Calculated properties

Crystal & Method & Remark & Perpendicular interlayer spring constant per unit area (k_⊥) [GPa/nm] \\
\hline
two-layer Li2Pt(OH)6 & r²SCAN+rVV10 & this method failed a lab check: normal stiffness & 225.6 \\